{"formula": "Sr2CuGeSi2", "sg": "No. 69", "xc": "r²SCAN", "compression modulus [GPa]": 64}
{"formula": "CaRhBi2", "sg": "No. 129", "xc": "PBEsol", "compression modulus [GPa]": 54}
{"formula": "ZnMoN2", "sg": "No. 186", "xc": "r²SCAN", "compression modulus [GPa]": 256}
{"formula": "Cu2ZnSiS2Te2", "sg": "Fmm2", "xc": "LDA", "compression modulus [GPa]": 75}
{"formula": "TlGe2BO6", "sg": "I41/a", "xc": "r²SCAN", "compression modulus [GPa]": 63}
{"formula": "Zr3Mg", "sg": "Pmmm", "xc": "HSE06", "compression modulus [GPa]": 71}
{"formula": "Zn(O2)F2", "sg": "No. 13", "xc": "r2SCAN+rVV10", "compression modulus [GPa]": 26}
{"formula": "Pd", "xc": "r2SCAN+D3", "compression modulus [GPa]": 197, "measured": "bulk modulus 176 GPa (polycrystal)"}
{"formula": "Y2Pt3InSi4", "sg": "No. 115", "xc": "r²SCAN", "compression modulus [GPa]": 144}
{"formula": "LaIr2Sb2", "sg": "No. 129", "xc": "r²SCAN", "compression modulus [GPa]": 141}
{"formula": "IrNi3Ge2", "sg": "No. 156", "xc": "PET-OMat-S (machine-learned potential)", "compression modulus [GPa]": 173}
{"formula": "BaMn2Bi2", "sg": "I4/mmm", "xc": "r2SCAN+rVV10", "compression modulus [GPa]": 40}
{"formula": "BaCo4B4", "sg": "No. 86", "xc": "r²SCAN", "compression modulus [GPa]": 180}
{"formula": "Pd4CuAl3", "sg": "No. 123", "xc": "r²SCAN", "compression modulus [GPa]": 171}
{"formula": "Ca2SiS4", "sg": "P21", "xc": "r²SCAN", "compression modulus [GPa]": 43}
{"formula": "YCuSe2", "sg": "No. 156", "xc": "r²SCAN", "compression modulus [GPa]": 68}